compound; space group; system; method; remark; result
rhombohedral FOSm; -; temp. 300 K; r²SCAN; -; "κL 7.6 W/m-K; κ_lat without phonon-isotope scattering 7.7 W/m-K; phonon thermal conductivity for a grain size of 100 nm 5.0 W/m-K; lattice component of thermal diffusivity 3.1 mm²/s; volumetric heat capacity at constant volume 2.46 MJ/(m³ K); anharmonic phonon line width in % of frequency (heat-capacity-weighted average) 2.3"
BrIn5S5; Pmn2_1; temp. 300 K; r²SCAN; -; "lattice thermal conductivity along the a axis 1.0 W/m-K; LTC along the b-axis 0.40 W/m-K; lattice thermal conductivity κl in the c direction 0.36 W/m-K"
Sr2Hf3O8; C2/m; at 600 K; r²SCAN; -; "κL 3.5 W/m-K; κ_lat without phonon-isotope scattering 3.5 W/m-K; phonon thermal conductivity for a grain size of 100 nm 2.5 W/m-K; lattice component of thermal diffusivity 1.4 mm²/s; volumetric heat capacity at constant volume 2.56 MJ/(m³ K); anharmonic phonon line width in % of frequency (heat-capacity-weighted average) 4.3"
Bi2DyIO4; P4/mmm; temp. 300 K; r²SCAN; -; "κL 5.6 W/m-K; κ_lat without phonon-isotope scattering 5.6 W/m-K; phonon thermal conductivity for a grain size of 100 nm 4.2 W/m-K; lattice component of thermal diffusivity 2.9 mm²/s; volumetric heat capacity at constant volume 1.94 MJ/(m³ K); anharmonic phonon line width in % of frequency (heat-capacity-weighted average) 3.0"
SSr3Te2; P-3m1; temp. 600 K; r2SCAN+rVV10; -; "lattice thermal conductivity along the a axis 1.8 W/m-K; LTC along the b-axis 1.8 W/m-K; lattice thermal conductivity κl in the c direction 2.2 W/m-K"
AgO3Sb; C2/m; temp. 300 K; r²SCAN; -; "lattice thermal conductivity along the a axis 3.8 W/m-K; LTC along the b-axis 2.7 W/m-K; lattice thermal conductivity κl in the c direction 1.9 W/m-K"
ZnNiSnO4; Imma; at 300 K; r2SCAN+U; -; "κL 25 W/m-K; κ_lat without phonon-isotope scattering 25 W/m-K; phonon thermal conductivity for a grain size of 100 nm 9.5 W/m-K; lattice component of thermal diffusivity 8.7 mm²/s; volumetric heat capacity at constant volume 2.81 MJ/(m³ K); anharmonic phonon line width in % of frequency (heat-capacity-weighted average) 1.2"
AgCu2MnS4; I-42m; temp. 300 K; r²SCAN; "metallic, and in good metals electrons carry most of the heat; the lattice part leaves out scattering by electrons, so may be too high"; "lattice thermal conductivity along the a axis 1.7 W/m-K; LTC along the b-axis 1.7 W/m-K; lattice thermal conductivity κl in the c direction 1.1 W/m-K"
Ba2InTaO6; Fm-3m; at 300 K; r²SCAN; -; "κL 6.7 W/m-K; κ_lat without phonon-isotope scattering 6.7 W/m-K; phonon thermal conductivity for a grain size of 100 nm 5.0 W/m-K; lattice component of thermal diffusivity 2.8 mm²/s; volumetric heat capacity at constant volume 2.39 MJ/(m³ K); anharmonic phonon line width in % of frequency (heat-capacity-weighted average) 2.1"
MgO6Ti2V; R3; temp. 600 K; r2SCAN+U; -; "lattice thermal conductivity along the a axis 5.8 W/m-K; LTC along the b-axis 5.8 W/m-K; lattice thermal conductivity κl in the c direction 6.0 W/m-K"
BeNaSb; P6_3/mmc; temp. 300 K; r²SCAN; -; "lattice thermal conductivity along the a axis 9.5 W/m-K; LTC along the b-axis 9.5 W/m-K; lattice thermal conductivity κl in the c direction 1.4 W/m-K"
marcasite-type OsP2; Pnnm; temp. 600 K; r²SCAN; -; "lattice thermal conductivity along the a axis 18 W/m-K; LTC along the b-axis 18 W/m-K; lattice thermal conductivity κl in the c direction 18 W/m-K"
Mg2MnSe3; Imm2; temp. 300 K; r2SCAN+rVV10; -; "lattice thermal conductivity along the a axis 15 W/m-K; LTC along the b-axis 14 W/m-K; lattice thermal conductivity κl in the c direction 14 W/m-K"
Ca5MnSe6; C2/m; temp. 600 K; r2SCAN+rVV10; -; "κL 2.1 W/m-K; κ_lat without phonon-isotope scattering 2.1 W/m-K; phonon thermal conductivity for a grain size of 100 nm 1.6 W/m-K; lattice component of thermal diffusivity 1.3 mm²/s; volumetric heat capacity at constant volume 1.65 MJ/(m³ K); anharmonic phonon line width in % of frequency (heat-capacity-weighted average) 6.1"